{"formula": "In in place of Si at the interface of C49-TiSi2(021) on Si(110)", "case": "1.19×10¹⁴ per cm²", "xc": "r²SCAN", "remark": "the contact is strongly strained; the reference site may not be converged; a lone dopant may differ; an idealized interface; this method failed its lab check", "segregation energy (from the interior of Si) [eV]": -1.47, "segregation energy (from the interior of C49-TiSi2) [eV]": -1.00, "partition energy (inside C49-TiSi2 less inside Si) [eV]": -0.46}
{"formula": "Cr6CoRu", "sg": "Pm-3, cubic", "xc": "optB88-vdW", "density of states within about 0.4 eV of the Fermi level [states/eV per atom]": 1.369}
{"formula": "Tl3CaPu2Te6", "sg": "C2/m, monoclinic", "xc": "r2SCAN+rVV10", "sizes of spin moments (with spin-orbit coupling, Pu) [μB]": 4.57}
{"formula": "Rb2AuAgS2", "sg": "C2/m", "xc": "r²SCAN", "lowest optical phonon at the zone centre (negative if imaginary) [cm⁻¹]": 32.07, "mean electronic relative permittivity": 4.007, "long-wavelength refractive index (mean over directions)": 2.002}
{"formula": "Rb2Nb3Br9", "sg": "C2/m", "xc": "r2SCAN+rVV10", "energy above hull [meV/atom]": 0.0, "cohesive energy [eV/atom]": 3.88, "density [g/cm³]": 4.62}
{"formula": "Ga", "case": "(010) film, about 12 Å thick, with In for the outermost Ga", "xc": "GGA-PBEsol", "calculated band gap [eV]": 0.00}
{"formula": "CsYP2Se4S3", "sg": "C2, monoclinic", "xc": "r2SCAN + spin-orbit coupling", "valence spin splitting [meV]": 61, "conduction spin splitting [meV]": 5, "conduction spin splitting coefficient α [eV Å]": 0.18}
{"formula": "Ba2PtSe", "sg": "P4/mmm, tetragonal", "xc": "HSE06", "calculated smallest direct gap [eV]": 1.682}
{"formula": "tellurantimony (antimony tritelluride)", "case": "tellurium 3d core state, reference: NiTe2, in space group 164", "xc": "r²SCAN", "binding energy from the valence band top [eV]": 572.55, "binding energy shift [eV]": -0.07, "initial state part of the shift [eV]": -0.30, "screening part of the shift [eV]": 0.24}
{"formula": "lead titanium oxide", "sg": "P2_1/m, monoclinic", "xc": "r2SCAN+rVV10", "shear modulus [GPa]": 30.1, "Young's modulus [GPa]": 77.5, "Poisson ratio": 0.29, "density [g/cm³]": 7.24, "hydrostatic bulk modulus [GPa]": 39.2, "universal anisotropy index": 8.1, "experiment": "PbTiO3 (P4mm): Young's modulus = 81 GPa (298 K), density = 7.9 g/cm³ (single crystal); PbTiO3 (phase not stated): Poisson's ratio = 0.2 (approximate, ceramic with PbTiO3 main phase); PbTiO3 (tetragonal perovskite, P4mm): bulk modulus = 85.7 GPa (X-ray diffraction)"}
{"formula": "MnPd6Au2", "sg": "P-1", "xc": "r²SCAN", "states at the Fermi level per eV per atom of its element (Mn 3d)": 0.067, "states at the Fermi level per eV per atom of its element (Pd 4d)": 0.74, "states at the Fermi level per eV per atom of its element (Au 5d)": 0.19}
{"formula": "V2Mn3Ga", "sg": "Cmmm, orthorhombic", "xc": "r²SCAN", "unscreened plasma energy of free electrons [eV]": 3.81, "least unscreened plasma energy over polarisations [eV]": 3.67, "lowest plasmon [eV]": 15.82, "sunlight absorbed by an opaque piece [%]": 48, "daylight through a 10 nm film [%]": 21, "width of hyperbolic range [eV]": 0.00}
{"formula": "Ba3Hf2O5S2", "sg": "I4/mmm, tetragonal", "case": "absolute temperature 600 K", "xc": "r²SCAN", "median speed (heat carriers along the best direction) [km/s]": 2.0, "median lifetime (heat carriers along the best direction) [ps]": 2.9}
{"formula": "C14H12Cl6Si2", "sg": "P-1, triclinic", "case": "+1.5% (001) biaxial strain, out-of-plane dimension fixed", "xc": "r2SCAN+D3(BJ)", "energy relative to the unstrained cell [meV/atom]": 0.393, "mean in-plane stress, positive in tension [GPa]": 0.328}
{"formula": "Ca2Rh4SbAs3", "sg": "P-4m2, tetragonal", "xc": "r²SCAN", "calculated band gap [eV]": 0.00}
{"formula": "Li2CaNb4O8", "sg": "P2/m", "case": "(001) surface", "xc": "r²SCAN", "remark": "may be polar", "surface energy [J/m2]": 2.08}